First-principles data

We ran HSE06 on hafnium at the silicon position neighboring phosphorus at the silicon position (HfSi–PSi) in β-N₄Si₃ and found that its metastable donor level (0/+) above Ev is 3.97 eV, its metastable donor level (0/+) below Ec is 1.81 eV, its metastable acceptor level (-/0) above Ev is 3.41 eV, its metastable acceptor level (-/0) below Ec is 2.36 eV, its metastable double acceptor level (2-/-) above Ev is 4.95 eV and its metastable double acceptor level (2-/-) below Ec is 0.82 eV.
We ran HSE06 on nitrogen at the oxygen position neighboring silicon at the gallium position (NO–SiGa) in β-Ga₂O₃ (remark: N_O–Si_Ga(+5) is lower with its parts further apart; N_O–Si_Ga(+5) has rearranged away from the named sites; the host may rearrange around N_O–Si_Ga(+5); N_O–Si_Ga(+5) may not be converged) and found that its metastable transition level (4+/5+) above Ev is 1.17 eV and its metastable transition level (4+/5+) below Ec is 3.02 eV.
When aluminum at the tin position neighboring gallium at the tin position (AlSn–GaSn) in rutile O₂Sn (P4₂/mnm) is calculated with PBE0 (remark: the host may rearrange around Al_Sn–Ga_Sn(0)), the metastable acceptor level (-/0) above Ev is 1.16 eV.
When oxygen at the arsenic position neighboring tin at the gallium position (OAs–SnGa) in zinc blende AsGa (F4̄3m) is calculated with r²SCAN, the metastable double donor level (+/2+) above Ev is 0.01 eV and the metastable donor level (0/+) above Ev is 0.00 eV.
When As on N's site next to B on Ga's site in wurtzite GaN (P63mc) is calculated with HSE06 (remark: As_N–B_Ga(+4) may not be converged), the metastable transition level (3+/4+) above Ev is 0.67 eV and the metastable transition level (3+/4+) below Ec is 2.52 eV.
When germanium at the aluminum position neighboring titanium at the aluminum position (GeAl–TiAl) in corundum (Al₂O₃) is calculated with r²SCAN, the metastable donor level (0/+) above Ev is 5.05 eV and the metastable acceptor level (-/0) above Ev is 4.41 eV.
We ran HSE06 on barium at the hafnium position neighboring lanthanum at the hafnium position (BaHf–LaHf) in monoclinic HfO₂ (P2₁/c) (remark: the host may rearrange around Ba_Hf–La_Hf(-1)) and found that its metastable double acceptor level (2-/-) above Ev is 1.84 eV and its metastable double acceptor level (2-/-) below Ec is 3.85 eV.
When Sn on Si's site next to interstitial H in diamond cubic Si (Fd-3m) is calculated with r²SCAN, the metastable donor level (0/+) above Ev is 0.52 eV and the metastable acceptor level (-/0) above Ev is 0.37 eV.
We ran r²SCAN on Y on Ca's site next to Y on Ca's site in CaF2 (Fm-3m) and found that its metastable double donor level (+/2+) above Ev is 6.96 eV.